{"compound": "LaCuIn₆", "space_group": "No. 123", "method": "DFT (r2SCAN)", "E_hull [meV per atom]": 65, "cohesion energy [eV per atom]": 3.04, "Fermi-level density of states [per eV per atom]": 0.29, "γ_band [mJ/(mol K²)]": 5.36, "mass per unit volume [g/cm3]": 7.36}
{"compound": "CaPdCd₂", "space_group": "No. 62", "method": "DFT (r2SCAN)", "E_hull [meV per atom]": 0.0, "cohesion energy [eV per atom]": 2.61, "Fermi-level density of states [per eV per atom]": 0.48, "γ_band [mJ/(mol K²)]": 4.52, "mass per unit volume [g/cm3]": 6.90}
{"compound": "Zr₂TiN₃", "space_group": "No. 71", "method": "DFT (r2SCAN)", "E_hull [meV per atom]": 63, "cohesion energy [eV per atom]": 6.96, "Fermi-level density of states [per eV per atom]": 0.38, "γ_band [mJ/(mol K²)]": 5.34, "mass per unit volume [g/cm3]": 6.68}
{"compound": "ordered Ta₀.₅Nb₀.₅Rh", "space_group": "No. 123", "method": "DFT (r2SCAN)", "E_hull [meV per atom]": 31, "cohesion energy [eV per atom]": 6.80, "Fermi-level density of states [per eV per atom]": 0.76, "γ_band [mJ/(mol K²)]": 3.56, "mass per unit volume [g/cm3]": 12.74, "ΔHf (incl. SOC) [eV per atom]": -0.479}
{"compound": "Ni₄IrPd₃", "space_group": "No. 139", "method": "DFT (r2SCAN)", "E_hull [meV per atom]": 72, "cohesion energy [eV per atom]": 4.70, "Fermi-level density of states [per eV per atom]": 0.92, "γ_band [mJ/(mol K²)]": 17.44, "mass per unit volume [g/cm3]": 12.05, "ΔHf (incl. SOC) [eV per atom]": 0.052}
{"compound": "Sc5AgAl4", "space_group": "P4/mmm", "method": "DFT (r2SCAN)", "E_hull [meV per atom]": 9, "cohesion energy [eV per atom]": 4.17, "Fermi-level density of states [per eV per atom]": 0.62, "γ_band [mJ/(mol K²)]": 14.5, "mass per unit volume [g/cm3]": 3.78}
{"compound": "CuRhSe4", "space_group": "P2/m", "method": "DFT (r2SCAN)", "E_hull [meV per atom]": 7, "cohesion energy [eV per atom]": 3.58, "Fermi-level density of states [per eV per atom]": 0.11, "γ_band [mJ/(mol K²)]": 1.56, "mass per unit volume [g/cm3]": 6.46}
{"compound": "V2IrB2", "space_group": "Pnnm", "method": "DFT (r2SCAN)", "E_hull [meV per atom]": 50, "cohesion energy [eV per atom]": 6.52, "Fermi-level density of states [per eV per atom]": 0.50, "γ_band [mJ/(mol K²)]": 5.85, "mass per unit volume [g/cm3]": 10.37, "ΔHf (incl. SOC) [eV per atom]": -0.755}